Simulation summary

Within DFT (r2SCAN), orthorhombic O$_{20}$Rh$_7$V$_3$ (space group Cmmm) is found to have a largest atomic moment of 0.22 μB, a magnetisation of 0.09 T and a size of the spin polarisation at Fermi level of 10 %.
monoclinic CaFe$_8$O$_{16}$Zn$_3$ (space group C2) was studied in hybrid DFT (HSE06) (remark: the magnetic order is undecided), where its largest atomic moment equals 4.05 μB, its magnetisation equals 1.14 T and its lead of parallel spins over the best other order equals -74 meV per magnetic atom.
Ba4Mo3O10 (space group I4/mmm) was studied in r2SCAN+U, where its largest atomic moment equals 1.06 μB, its magnetisation equals 0.00 T and its lead of parallel spins over the best other order equals -142 meV per magnetic atom.
Within r2SCAN+U, orthorhombic BaFe$_4$O$_7$ (space group Pmmn) is found to have a largest atomic moment of 3.75 μB, a magnetisation of 0.00 T and a lead of parallel spins over the best other order of -227 meV per magnetic atom.